First-principles data

Task: estimate the r2SCAN+SOC result for molybdenum-site lithium (site 1 of 2) in δ-MoN in P6_3mc (1/16 substitution).
Answer: mean density of states in a window of roughly ±0.4 eV centred on EF 0.398 states/eV per atom